Calculated properties

Calculations on trirutile NiTa2O6 with r²SCAN yield a unit cell volume (18 atoms) of 203.0 Å³.

Calculations on BaEr2CuO5 [Pnma] with r2SCAN+rVV10 yield a unit cell volume of 473.4 Å³ and a number of atoms in the cell of 36.

With r²SCAN, we obtain for Sr2CuO3 [Immm] a unit cell volume of 174.6 Å³ and a number of formula units Z of 2.

Calculations on La2Ti2O7 [P21] with r²SCAN yield a unit cell volume (Z = 4) of 560.1 Å³ and a volume per atom of 12.73 Å³.